Calculated properties

TiKF₂Cl₂ (space group P4/mmm, tetragonal) by r2SCAN-L => unit cell volume 125.3 Å³, number of atoms in the cell 6
Mo₂N (space group P4₂/mnm, tetragonal) by WC => volume of the conventional unit cell 73.74 Å³, number of formula units Z 2
VTiO₄ (space group Cmmm, orthorhombic) by GGA-PBEsol => cell volume V (Z = 2) 120.2 Å³
Ca2H2Te (space group P-3m1) by r2SCAN meta-GGA => unit cell volume 106.6 Å³, number of formula units Z 1
Pm₂P₃N₇ (space group C2/c, monoclinic) by r2SCAN meta-GGA => unit cell volume (Z = 4) 570.2 Å³, volume per atom 11.88 Å³
SnTi₃N₂ (space group P6₃/mmc, hexagonal) by PET-MAD-S 1.6 (machine-learned potential) => volume of the unit cell (Z = 2) 151.7 Å³, volume per atom 12.64 Å³
Cd3Hg2Te5 (space group Imm2) by PET-OMAD-S (machine-learned potential) => unit cell volume (20 atoms) 688.3 Å³
TaZr₄C₄ (space group I4/m, tetragonal) by SevenNet-0 (machine-learned potential) => volume of the unit cell 255.0 Å³, number of atoms in the cell 18
In₂Ti₃ (space group R3̄m, rhombohedral) by r2SCAN meta-GGA => volume of the unit cell (hexagonal axes, 15 atoms) 284.6 Å³, volume per atom 18.97 Å³
Hf2SnC MAX phase (space group P63/mmc) by vdW-DF3-opt2 => cell volume V (8 atoms) 137.6 Å³, volume per atom 17.20 Å³
CuAg₃Si₂Te₆ (space group P1, triclinic) by r2SCAN+rVV10 => cell volume V (Z = 1) 344.6 Å³
Hg₂AsCl (space group R3m, rhombohedral) by DFT-LDA => cell volume (hexagonal axes, 12 atoms) 343.8 Å³
Pu4YCo3 (space group I4/mcm) by r2SCAN meta-GGA (remark: doubtful) => conventional cell volume (32 atoms) 678.2 Å³
Ag₂Ba₂Te₂Se (space group C2/m, monoclinic) by OFR2 => unit-cell volume 457.0 Å³, number of atoms in the cell 14, volume per atom 32.65 Å³
CO₂-V by HSE06 hybrid DFT => volume of the unit cell 90.54 Å³, number of formula units Z 4, volume per atom 7.545 Å³
Pd₄Pt₅Ru (space group P4/mmm, tetragonal) by GGA-PBEsol => unit cell volume 146.3 Å³, number of formula units Z 1, volume per atom 14.63 Å³
TiGeSi (space group C2/m, monoclinic) by r2SCAN meta-GGA => volume of the conventional unit cell 179.6 Å³, number of formula units Z 4, volume per atom 14.97 Å³
Al₂Au₃ (space group Pnma, orthorhombic) by r2SCAN meta-GGA => unit-cell volume 353.6 Å³, number of formula units Z 4
V₄Ta₂N₃ (space group C2/m, monoclinic) by r2SCAN+SOC => volume of the conventional unit cell 204.8 Å³, number of formula units Z 2
PaCaLiF₈ (space group I4̄, tetragonal) by r2SCAN meta-GGA => conventional cell volume (Z = 2) 301.2 Å³
NiRuPtSi₃ (space group Pm, monoclinic) by r2SCAN meta-GGA => cell volume 155.9 Å³, number of atoms in the cell 12
Zn₃Mn (space group P6₃/mmc, hexagonal) by r2SCAN meta-GGA => unit-cell volume (8 atoms) 111.5 Å³
HgLiN (space group R3m, rhombohedral) by DFT-LDA => volume of the conventional unit cell (hexagonal axes, 18 atoms) 237.8 Å³, volume per atom 13.21 Å³
Pt₉VSc₂ (space group P4/mmm, tetragonal) by r2SCAN meta-GGA => unit cell volume 184.9 Å³, number of formula units Z 1, volume per atom 15.41 Å³
CuMoO4 (space group C2/c) by r2SCAN meta-GGA => unit cell volume 278.5 Å³, number of atoms in the cell 24, volume per atom 11.60 Å³
Ag₄Cl₂F₃ (space group C2/c, monoclinic) by r2SCAN meta-GGA => conventional cell volume 711.4 Å³, number of formula units Z 4
Ca2InTaO6 (space group R3) by r2SCAN meta-GGA => volume of the unit cell (hexagonal axes, Z = 3) 384.3 Å³
SrPtAl9 (space group P63/mmc) by r2SCAN meta-GGA => unit cell volume (Z = 2) 412.9 Å³, volume per atom 18.77 Å³
ScK₃F₆ (space group Ia3̄, cubic) by r2SCAN+rVV10 => cell volume 1454 Å³, number of formula units Z 8
Pb₂Pt (space group I4/mcm, tetragonal) by r2SCAN meta-GGA => unit cell volume (Z = 4) 286.1 Å³, volume per atom 23.84 Å³
TaSc₃O₇ (space group C222₁, orthorhombic) by SevenNet-l3i5 (machine-learned potential) => unit cell volume 528.1 Å³, number of formula units Z 4
Ta₂AlScO₈ (space group P2, monoclinic) by GGA-PBEsol => conventional cell volume (Z = 1) 130.0 Å³, volume per atom 10.83 Å³